Simulation summary

With r2SCAN+U+rVV10, we obtain for triclinic RbIn2TiBr6 (P-1) a mean spins with what they induce (Ti) of 1 μB.
Calculations on trigonal LaPtCrO6 (P-31c) with r2SCAN meta-GGA yield a mean spins with what they induce (Cr) of 1 μB.
Calculations on orthorhombic MnFe(PO4)2 (Pmn2_1) with r2SCAN+U yield a mean spins with what they induce (Mn) of 4 μB and a mean spins with what they induce (Fe) of 5 μB.
Calculations on LaCo4Ge2 (P42/mnm) with r2SCAN meta-GGA yield a mean spins with what they induce (Co) of 1.49 μB.